First-principles data

La2MgPd4Sn3 [P-4m2] was studied in r²SCAN, where its states at the Fermi level equals 0.51 per eV per atom.
Within r²SCAN, MgInSn<sub>3</sub> [Ama2] is found to have a states at the Fermi level of 0.36 per eV per atom.
Within r²SCAN, Mn<sub>4</sub>Fe<sub>3</sub>Ga<sub>2</sub> [P-1] is found to have a states at the Fermi level of 0.51 per eV per atom.
D023 Pd<sub>3</sub>Tl was studied in r²SCAN, where its states at the Fermi level equals 0.20 per eV per atom.